compound, symmetry, method, result
sulvanite-type copper tantalum sulfide, -, DFT (PBEsol), cell volume V (Z = 1) 161.7 Å³; volume per atom 20.21 Å³
CuMgAlTe3, C2221, r2SCAN+rVV10, unit cell volume (Z = 4) 696.5 Å³